## Os2ZnO6 [P42/mnm, no. 136]
r²SCAN results
net magnetic moment: 0.00 μB/formula unit

## VBAsO [P4/nmm, no. 129]
HSE results
remark: other calculations of this phase find no net moment
net magnetic moment: 2.64 μB/formula unit

## GaAu4K [Cmcm, no. 63]
r²SCAN results
net magnetic moment: 0.00 μB/formula unit

## FeAlO5P [P21/c, no. 14]
r2SCAN+U results
remark: the magnetic order is undecided
net magnetic moment: 0.00 μB/formula unit

## V2Ni2O7 [C2/m, no. 12]
r2SCAN+U results
net magnetic moment: 0.00 μB/formula unit

## O3-type CrNaS2 [R-3m, no. 166]
DFT-LDA results
net magnetic moment: 3.0 μB/formula unit

## SnPtSe [P213, no. 198]
r2SCAN+rVV10 results
net magnetic moment: 0.00 μB/formula unit

## Ga2Co4Fe3 [P-3m1, no. 164]
GGA-PBEsol results
remark: another spin order may be lower
net magnetic moment: 12.73 μB/formula unit

## CoTi [Pm-3m]
GGA-PBE results
remark: doubtful: the run may have ended in a false, metastable or unconverged electronic or spin state
net magnetic moment: 0.00 μB/formula unit

## BiBa2LiTe [P63/mmc, no. 194]
r2SCAN+rVV10 results
net magnetic moment: 0.00 μB/formula unit

## GaCr2Sc [Fm-3m, no. 225]
HSE06+D3 results
net magnetic moment: 0.00 μB/formula unit

## CrLiBr4 [P2/m, no. 10]
HSE results
remark: other calculations of this phase find no net moment
net magnetic moment: 3.0 μB/formula unit

## GaCo2Mn4Si [C2, no. 5]
r²SCAN results
net magnetic moment: 16.62 μB/formula unit

## PdIr3Gd4 [Im-3m, no. 229]
r²SCAN results
net magnetic moment: 28.0 μB/formula unit

## In2Na4K [Pmmn, no. 59]
r2SCAN+rVV10 results
net magnetic moment: 0.00 μB/formula unit

## RbBrF [I4/mmm]
r2SCAN+rVV10 results
net magnetic moment: 0.00 μB/formula unit